Calculated properties

SrZnOS (space group P63mc) by r²SCAN -> S_vib at 50 K 11.6 J/(mol K), S_vib at 100 K 37.2 J/(mol K), S_vib at 200 K 82.4 J/(mol K), S_vib at 298 K 116.0 J/(mol K), S_vib at 600 K 180.8 J/(mol K), S_vib at 1000 K 230.8 J/(mol K)
intermetallic CsSn (space group P-43n, No. 218) by r²SCAN -> S_vib at 50 K 34.4 J/(mol K), S_vib at 100 K 63.0 J/(mol K), S_vib at 200 K 95.6 J/(mol K), S_vib at 298 K 115.2 J/(mol K), S_vib at 600 K 149.8 J/(mol K), S_vib at 1000 K 175.2 J/(mol K)
ordered Mg0.8Cd0.2Te (space group P3m1, No. 156) by r²SCAN+rVV10 -> S_vib at 50 K 15.8 J/(mol K), S_vib at 100 K 34.4 J/(mol K), S_vib at 200 K 62.0 J/(mol K), S_vib at 298 K 80.4 J/(mol K), S_vib at 600 K 114.2 J/(mol K), S_vib at 1000 K 139.4 J/(mol K)
Ca(SCN)2·4H2O (space group P3221) by r²SCAN+rVV10 -> S_vib at 50 K 30 J/(mol K), S_vib at 100 K 99 J/(mol K), S_vib at 200 K 226 J/(mol K), S_vib at 298 K 329 J/(mol K), S_vib at 600 K 549 J/(mol K), S_vib at 1000 K 737 J/(mol K)
BaBi2Mo4O16 (space group C2/c) by r²SCAN -> S_vib at 50 K 67 J/(mol K), S_vib at 100 K 186 J/(mol K), S_vib at 200 K 396 J/(mol K), S_vib at 298 K 557 J/(mol K), S_vib at 600 K 897 J/(mol K), S_vib at 1000 K 1175 J/(mol K)
BiSF (space group Pnma, No. 62) by r²SCAN+rVV10 -> S_vib at 50 K 15.6 J/(mol K), S_vib at 100 K 38.4 J/(mol K), S_vib at 200 K 77.1 J/(mol K), S_vib at 298 K 103.8 J/(mol K), S_vib at 600 K 154.2 J/(mol K), S_vib at 1000 K 192.0 J/(mol K)
Sr2BiFeO6 (strontium bismuth iron oxide) (space group P21/c, No. 14) by r²SCAN+U -> S_vib at 50 K 17 J/(mol K), S_vib at 100 K 65 J/(mol K), S_vib at 200 K 161 J/(mol K), S_vib at 298 K 238 J/(mol K), S_vib at 600 K 396 J/(mol K), S_vib at 1000 K 520 J/(mol K)
RbLiHfS3 (space group Cmcm) by r²SCAN -> S_vib at 50 K 24.0 J/(mol K), S_vib at 100 K 64.8 J/(mol K), S_vib at 200 K 134.4 J/(mol K), S_vib at 298 K 184.8 J/(mol K), S_vib at 600 K 282.6 J/(mol K), S_vib at 1000 K 357.6 J/(mol K)
Mn2TiS4 (manganese titanium sulfide) (space group Cm, No. 8) by r²SCAN -> S_vib at 50 K 16.1 J/(mol K), S_vib at 100 K 60.2 J/(mol K), S_vib at 200 K 144.2 J/(mol K), S_vib at 298 K 205.8 J/(mol K), S_vib at 600 K 322.0 J/(mol K), S_vib at 1000 K 410.2 J/(mol K)
Ti5Ge4 (titanium germanide) (space group Pnma, No. 62) by r²SCAN -> S_vib at 50 K 12.6 J/(mol K), S_vib at 100 K 62.1 J/(mol K), S_vib at 200 K 167.4 J/(mol K), S_vib at 298 K 245.7 J/(mol K), S_vib at 600 K 395.1 J/(mol K), S_vib at 1000 K 507.6 J/(mol K)
yttrium oxide chloride (YOCl) (space group R-3m, No. 166) by r²SCAN+rVV10 -> S_vib at 50 K 4.5 J/(mol K), S_vib at 100 K 18.6 J/(mol K), S_vib at 200 K 48.6 J/(mol K), S_vib at 298 K 72.6 J/(mol K), S_vib at 600 K 120.3 J/(mol K), S_vib at 1000 K 157.8 J/(mol K)
Ag2ScInO4 (silver scandium indium oxide) (space group P-3m1, No. 164) by r²SCAN -> S_vib at 50 K 24.8 J/(mol K), S_vib at 100 K 66.4 J/(mol K), S_vib at 200 K 139.2 J/(mol K), S_vib at 298 K 198.4 J/(mol K), S_vib at 600 K 323.2 J/(mol K), S_vib at 1000 K 421.6 J/(mol K)
AgZnGaS3 (silver zinc gallium sulfide) (space group Cm, No. 8) by r²SCAN -> S_vib at 50 K 30.0 J/(mol K), S_vib at 100 K 73.2 J/(mol K), S_vib at 200 K 144.6 J/(mol K), S_vib at 298 K 196.8 J/(mol K), S_vib at 600 K 295.8 J/(mol K), S_vib at 1000 K 371.4 J/(mol K)
CsNa3Li12Ge4O16 (space group I4/m, No. 87) by r²SCAN -> S_vib at 50 K 43 J/(mol K), S_vib at 100 K 166 J/(mol K), S_vib at 200 K 439 J/(mol K), S_vib at 298 K 677 J/(mol K), S_vib at 600 K 1210 J/(mol K), S_vib at 1000 K 1645 J/(mol K)
popovite (Cu5O2(AsO4)2) by r²SCAN -> S_vib at 50 K 31 J/(mol K), S_vib at 100 K 100 J/(mol K), S_vib at 200 K 241 J/(mol K), S_vib at 298 K 357 J/(mol K), S_vib at 600 K 609 J/(mol K), S_vib at 1000 K 814 J/(mol K)
NiCr2GeO6 (space group R3, No. 146) by r²SCAN+U -> S_vib at 50 K 3 J/(mol K), S_vib at 100 K 21 J/(mol K), S_vib at 200 K 81 J/(mol K), S_vib at 298 K 143 J/(mol K), S_vib at 600 K 287 J/(mol K), S_vib at 1000 K 407 J/(mol K)
Cr2TiO4 (chromium titanium oxide) (space group I41/amd, No. 141) by r²SCAN+U -> S_vib at 50 K 10.5 J/(mol K), S_vib at 100 K 36.4 J/(mol K), S_vib at 200 K 92.4 J/(mol K), S_vib at 298 K 140.7 J/(mol K), S_vib at 600 K 245.0 J/(mol K), S_vib at 1000 K 329.7 J/(mol K)
InCr2F6 (indium chromium fluoride) (space group C2, No. 5) by r²SCAN+U -> S_vib at 50 K 39.6 J/(mol K), S_vib at 100 K 94.5 J/(mol K), S_vib at 200 K 188.1 J/(mol K), S_vib at 298 K 259.2 J/(mol K), S_vib at 600 K 403.2 J/(mol K), S_vib at 1000 K 514.8 J/(mol K)
Y2CBr2 (space group R-3m, No. 166) by r²SCAN+rVV10 -> S_vib at 50 K 15.5 J/(mol K), S_vib at 100 K 53.0 J/(mol K), S_vib at 200 K 115.5 J/(mol K), S_vib at 298 K 159.0 J/(mol K), S_vib at 600 K 242.0 J/(mol K), S_vib at 1000 K 304.5 J/(mol K)
platinum(IV) sulfide (PtS2) (space group P63mc, No. 186) by r²SCAN+rVV10 -> S_vib at 50 K 5.7 J/(mol K), S_vib at 100 K 18.9 J/(mol K), S_vib at 200 K 49.2 J/(mol K), S_vib at 298 K 73.5 J/(mol K), S_vib at 600 K 122.1 J/(mol K), S_vib at 1000 K 159.6 J/(mol K) [observed: PtS2 (P-3m1): standard entropy 74.7 J/(mol K) (298 K)]
SrCuSeF (space group P4/nmm, No. 129) by r²SCAN -> S_vib at 50 K 20.8 J/(mol K), S_vib at 100 K 56.4 J/(mol K), S_vib at 200 K 111.2 J/(mol K), S_vib at 298 K 148.0 J/(mol K), S_vib at 600 K 215.6 J/(mol K), S_vib at 1000 K 266.0 J/(mol K)
intermetallic Tm2Cu2In (space group P4/mbm, No. 127) by r²SCAN -> S_vib at 50 K 32.0 J/(mol K), S_vib at 100 K 88.5 J/(mol K), S_vib at 200 K 165.0 J/(mol K), S_vib at 298 K 213.0 J/(mol K), S_vib at 600 K 299.0 J/(mol K), S_vib at 1000 K 362.5 J/(mol K)
AlGeO3 (space group P-31m, No. 162) by r²SCAN -> S_vib at 50 K 2.0 J/(mol K), S_vib at 100 K 11.0 J/(mol K), S_vib at 200 K 38.5 J/(mol K), S_vib at 298 K 67.0 J/(mol K), S_vib at 600 K 137.0 J/(mol K), S_vib at 1000 K 196.0 J/(mol K)
Cs2Y2PaSe6 (cesium yttrium protactinium selenide) (space group C2/m, No. 12) by r²SCAN+rVV10 -> S_vib at 50 K 80 J/(mol K), S_vib at 100 K 199 J/(mol K), S_vib at 200 K 365 J/(mol K), S_vib at 298 K 470 J/(mol K), S_vib at 600 K 658 J/(mol K), S_vib at 1000 K 798 J/(mol K)